Simulation summary

* orthorhombic BaAlH$_5$ (space group Pna2$_1$): r2SCAN spontaneous polarisation 7.8 μC/cm², switching barrier upper bound 6.4 meV/atom, polar well depth upper bound 6.4 meV/atom, ideal switching field upper bound 17.4 MV/cm, non-polar reference's energy above the crystal 6.4 meV/atom
* C-type iron(III) metaphosphate: r²SCAN+U spontaneous polarisation 0.3 μC/cm², switching barrier upper bound 3.0 meV/atom, polar well depth upper bound 3.0 meV/atom, non-polar reference's energy above the crystal 3.0 meV/atom
* orthorhombic ZnInON (space group Pmc2$_1$): r2SCAN spontaneous polarisation 94.7 μC/cm², switching barrier upper bound 48.0 meV/atom, polar well depth upper bound 48.0 meV/atom, ideal switching field upper bound 16.1 MV/cm, non-polar reference's energy above the crystal 48.0 meV/atom
* Cu2 Ga1 O7 Sm1 Sr2 (space group Ima2, no. 46): r2SCAN (remark: 4f levels left out) spontaneous polarisation 23.1 μC/cm², switching barrier upper bound 43.9 meV/atom, polar well depth upper bound 43.9 meV/atom, ideal switching field upper bound 36.3 MV/cm, non-polar reference's energy above the crystal 43.9 meV/atom